Simulation summary

Within r²SCAN, NaLiRuF6 (sodium lithium ruthenium fluoride) in C2/c is found to have a convex hull distance ΔE_hull of 10 meV atom⁻¹, an atomization energy per atom of 4.12 eV per atom and a ρ of 3.61 g cm⁻³.
Ge_B in LBGO stillwellite in P31 was studied in r2SCAN with HSE06 band edges (remark: further charges may be stable), where its (+/-) CTL above the VBM equals 3.75 eV and its (+/-) CTL below the CBM equals 2.34 eV.
Within r2SCAN+rVV10, the (01-11) surface plane of Sn4Te5 (tin telluride) in P-3m1 (Te-terminated, with Sn, Sn, Te, Te and Te beneath) is found to have a workfunction of 4.60 eV.
Within r²SCAN, intermetallic TiAuZnAl in F-43m is found to have a ρ of 8.880 g cm⁻³, a mean nearest-neighbour distance of 2.736 Å, a cell length a of 6.318 Å and a mean Au-site bond distance (CN = 8) of 2.736 Å.
BaAu2SiS3Se in P1 was studied in PBEsol (remark: doubtful), where its static dielectric constant equals 13.6.
Within r2SCAN+rVV10, CuHgSCl in Pmma is found to have an exfoliation energy of the unrelaxed monolayer of 50.6 meV/Å², a bulk interlayer spacing of 8.88 Å and a min. interlayer contact length of 2.93 Å.
intermetallic Au5CoNi2 in I4/mmm was studied in PBEsol+DMFT, where its largest paramagnetic-state d-shell local moment at long times equals 1.801 μ_B and its largest instantaneous d-shell moment m_inst equals 1.925 μ_B.
Within r2SCAN with HSE06's shift, a-AlZrTiOx (Al:Zr:Ti = 62:33:5) (remark: a learned potential made the glass) is found to have a calculated Tauc gap of 4.532 eV and an index of refraction (n) for 633 nm light of 1.923.